r2SCAN+U gives LaNiO2(O2) (P-1) (at 600 K) a lattice thermal conductivity along the a axis of 3.6 W m-1 K-1, a κ_ph ∥ b of 3.4 W m-1 K-1 and a c-axis lattice thermal conductivity of 2.8 W m-1 K-1. r2SCAN predicts that tetragonal Ca2Cu3AuAs4 (P-4m2, #115) has a plasma energy ħω_p of 4.29 eV, an rms electron group velocity at E_F of 6.28 ×10⁵ m/s, a ρ·λ of 18.9 ×10⁻¹⁶ Ω m², a min. plasma freq. of 2.34 eV, a maximum Drude plasma frequency of 4.98 eV and a ρλ along the most favorable axis of 14.3 ×10⁻¹⁶ Ω m². r2SCAN gives monoclinic Ho5S7 (C2/m, #12) a formation energy per atom of -2.40 eV/atom. HSE06 predicts that tetragonal Ag2BiCl6 (P42/mnm, #136) has a calculated energy gap for one spin direction of 4.23 eV. r2SCAN gives tetragonal NaCuIn2Te4 (I-4, #82) a net spin moment of 0.00 μ_B/atom. r2SCAN+rVV10 with HSE06 band edges predicts that the point defect K_La in rhombohedral KLaTe2 (R-3m, #166) (in the growth limit that most favours this defect) (remark: further charges may be stable) has a formation energy E_f of the defect with charge -1 for a Fermi level at the top of the valence band of 1.99 eV and a formation energy E_f of the defect with charge -2 for a Fermi level at the top of the valence band of 2.67 eV. r2SCAN+rVV10 gives triclinic C20H26Cl6N6O4Pu (P-1, #2) a plutonium 5f occupation number per atom of 5.0, a centroid of the occupied Pu 5f PDOS (E_VBM = 0) of -1.92 eV, a carbon 2p occupation number per atom of 2.6, a centroid of the occupied C 2p PDOS (E_VBM = 0) of -5.91 eV, an oxygen 2p occupation number per atom of 4.6 and a centroid of the occupied O 2p PDOS (E_VBM = 0) of -4.37 eV. PBEsol predicts that hexagonal Y3CuSnS7 (P63, #173) (remark: without LO-TO splitting) has a highest-frequency Γ mode without LO–TO splitting of 387 cm⁻¹. SG4 gives TlAsS2 (P-1) a calculated minimum direct energy gap of 1.246 eV. Measurements on TlAsS2 (lorandite, P21/c) find a band gap of 1.8 eV. r2SCAN+rVV10 predicts that orthorhombic CsYMnSe3 (Cmcm, #63) has a max. atomic-sphere spin moment m_s of 4.13 Bohr magnetons. r2SCAN+U gives tetragonal SrCaMnNbO6 (I-4m2, #119) an average partial charge on strontium by Bader partitioning of 1.64 e, an average partial charge on calcium by Bader partitioning of 1.66 e, an average partial charge on manganese by Bader partitioning of 1.88 e, an average partial charge on niobium by Bader partitioning of 2.84 e and an average partial charge on oxygen by Bader partitioning of -1.34 e. r2SCAN+rVV10 gives monoclinic SrYAlSe4 (P21/m, #11) a nearest-neighbour Al–Se distance of 2.33 Å, a nearest-neighbour Y–Se distance of 2.86 Å and a nearest-neighbour Sr–Se distance of 2.99 Å.